Computed values

Compound	Symmetry	System	Method	Remark	Surface energy γ [J m-2]
orthorhombic Th5As4Se(105) slab	No. 71	-	DFT-r2SCAN	-	0.85
cubic Ca6MoO8(210) slab	No. 225	-	DFT-r2SCAN	-	1.22
α-ThSi2-type LaSi2	I41/amd	(112) surface, ending in Si over La	DFT-r2SCAN	-	0.76
Mo2CSi	P-6m2	(11-20) surface, 7.4 Å film	DFT-r2SCAN	-	2.49
tetragonal Ba2Sb(100) slab	No. 139	-	r2SCAN+rVV10	-	0.55
orthorhombic Ba2Fe2N3(110) slab	No. 64	top layer a half-occupied layer of N, then Ba	DFT-r2SCAN	-	0.93
orthorhombic Ti2TaC3(001) slab	No. 71	-	DFT-r2SCAN	-	1.69
monoclinic Sr2SiS4(10-1) slab	No. 11	top layer Sr, then S	DFT-r2SCAN	-	0.32
Ga3OCl5	P-1	(1-11) surface	r2SCAN+rVV10	-	0.14
full-Heusler Co2MnSn(110) slab	-	-	DFT-r2SCAN	-	1.75
tetragonal TiAl2(116) slab	No. 141	-	DFT-r2SCAN	-	1.63
Nd2US5	Pnma	(110) surface, ending in S over 2 S	DFT-r2SCAN	-	0.73
tetragonal HfZrCu(110) slab	No. 107	-	DFT-r2SCAN	-	1.97
tetragonal YMnRuSi2(001) slab	No. 119	top layer a half-occupied layer of Y, then Si	DFT-r2SCAN	-	2.00
monoclinic NaNi4O8(30-1) slab	No. 12	-	DFT-r2SCAN	-	0.88
tetragonal CaMgAu2(110) slab	No. 123	12.1 Å thick film	HISS+SOC	doubtful: it includes the strain energy of another functional's geometry	0.74
rock-salt VN	Fm-3m	(311) surface, ending in half a plane of N over V	DFT-r2SCAN	-	1.86
orthorhombic HfTcB2(201) slab	No. 62	-	DFT-r2SCAN	-	2.98
hexagonal RbNiBr3(11-20) slab	No. 194	top layer a half-occupied layer of RbNiBr, then Br	r2SCAN+U+rVV10	-	0.43
tetragonal Li2SrGeS4(100) slab	No. 121	-	DFT-r2SCAN	-	0.50
cubic ScZrZn2(110) slab	No. 225	7.0 Å thick film	OFR2	doubtful: it includes the strain energy of another functional's geometry	1.57
tetragonal CuInTiS4(001) slab	No. 91	-	r2SCAN+rVV10	-	0.61
orthorhombic NbTcB3(131) slab	No. 63	-	DFT-r2SCAN	-	2.35
tetragonal BaZnSn3(100) slab	No. 107	-	DFT-r2SCAN	-	0.41
FeZrSbO6	P21/c	(011) surface	DFT-r2SCAN	-	1.37
tetragonal TaNb2B2(100) slab	No. 127	-	DFT-r2SCAN	-	3.43
tetragonal Nb4V3Mn11(110) slab	No. 123	-	DFT-r2SCAN	-	2.05
monoclinic Ca4Hf4O11(101) slab	No. 6	-	DFT-r2SCAN	may be polar	1.36
CaY3Sc4Te8	R-3m	(01-12) surface	DFT-r2SCAN	-	0.42
YWN2	Pnma	(100) surface, ending in N over N	DFT-r2SCAN	-	2.88
rhombohedral CuCrS2(11-20) slab	No. 160	6.9 Å thick film	AM05	doubtful: it includes the strain energy of another functional's geometry	0.74
trigonal Ti8Al4CO3(0001) slab	No. 164	top layer a half-occupied layer of O, then Ti, Al, Ti, O, Ti, Al and Ti	DFT-r2SCAN	-	1.84